Calculated properties

With r2SCAN meta-GGA, we obtain for the Ti$_3$AlC$_2$/c-BN(001) interface an interfacial energy of 0.37 J m⁻².

With r2SCAN meta-GGA, we obtain for NbPt2 on BAs(110) an interfacial energy of 1.54 J m⁻².

With r2SCAN meta-GGA, we obtain for Sb on ZnTe(001) an interfacial energy of 0.64 J m⁻².

Calculations on the ScRh/AlN(000-1) interface with r2SCAN meta-GGA yield an interfacial energy of 2.16 J m⁻².

With r2SCAN meta-GGA, we obtain for the ScNiSi/InGaAs$_2$(001) interface an interfacial energy of 0.30 J m⁻².

Calculations on Hf3Rh5 on Ge(001) with r2SCAN meta-GGA yield an interfacial energy of 0.70 J m⁻².

Calculations on MoIr3 on Ga2AsSb(001) with r2SCAN meta-GGA yield an interfacial energy of 1.06 J m⁻².

With r2SCAN meta-GGA, we obtain for the TaB$_2$/GaAs(110) interface an interfacial energy of 1.22 J m⁻².

Calculations on the TiSi$_2$/GaN(000-1) interface with r2SCAN meta-GGA yield an interfacial energy of 1.36 J m⁻².

With r2SCAN meta-GGA, we obtain for the YCu$_5$/CdTe(001) interface an interfacial energy of 0.10 J m⁻².

With r2SCAN meta-GGA, we obtain for the SrSi/O-terminated diamond(110) interface an interfacial energy of -1.55 J m⁻².

With r2SCAN meta-GGA, we obtain for the ZrGa$_2$/Si(110) interface an interfacial energy of 0.82 J m⁻².